With r2SCAN+rVV10, we obtain for monoclinic PtSnSeS₂ in C2/m ((010) plane strained biaxially by -1.5%) a volume of 24 Å³ per atom.
With DFT (r2SCAN), we obtain for CePtSn in P-62m a mean Bader charge (Ce) of 1.49 e, a mean Bader charge (Pt) of -1.54 e and a mean Bader charge (Sn) of 0.04 e.